Computed values

CuNbGeSi (P4/nmm) by DFT (r2SCAN) -> rigidity modulus 99.7 GPa, Young's modulus E 248 GPa, Poisson ratio 0.24, density 7.33 g/cm³, bulk modulus B 161 GPa, universal anisotropic index 0.12
PbAs2O6 (P6_3/mcm) by DFT (r2SCAN) -> rigidity modulus 57 GPa, Young's modulus E 148 GPa